First-principles data

## rhombohedral ZnGeN2 (R-3m, no. 166)
r²SCAN results
electron band mass: 0.36 m0

## epsilon-ZrH2
r²SCAN results
mean net atomic charge of Zr from Bader analysis: 1.60 e
mean net atomic charge of H from Bader analysis: -0.80 e

## Nd0.6Hf0.4O1.7 deposited on GaN
r²SCAN results
remark: a learned potential made the glass
insulator density: 7.60 g/cm^3
optical dielectric constant of the insulator: 4.06

## orthorhombic MgPdGa2 (Cmcm, no. 63)
r²SCAN results
average Bader volume of Mg: 6.5 Å3
average Bader volume of Pd: 23.9 Å3
average Bader volume of Ga: 18.6 Å3

## BaNd2CuO5 (P4/mbm)
r2SCAN shifted to the HSE06 gap results
ordinary refractive index at 589 nm: 2.13
refractive index along the c axis at 589 nm: 2.16

## TiW (110) [bcc (110)]/Ba2TiO4 (10-1) interface
r2SCAN+rVV10 results
remark: this method failed a lab check: work of separation
work of separation W_sep: 1.89 J m⁻²

## monoclinic Ca3CeMn4O12 (Pm, no. 6)
HSE results
computed band gap in one spin channel: 3.42 eV

## tetragonal Pd4AuZn3 (P4/mmm, no. 123)
r²SCAN results
volume-specific absorption cross-section σ_abs/V of a small sphere in H₂O (400–700 nm): 20 μm²/μm³
volume-specific absorption cross-section σ_abs/V of a small sphere in H₂O (700–1350 nm): 5.3 μm²/μm³